formula; symmetry; method; average volume per atom [Å³/atom]
LuSc₂Ga₂N₅; R3̄m; r2SCAN meta-GGA; 11